DFT results

Formula; Space group; Theory; Lowest optical vibration at Γ in either order [cm⁻¹]; Spin-phonon shift at Γ [cm⁻¹]
F5 Ni1 Rb2; P4/mmm; r2SCAN+U; 73; 37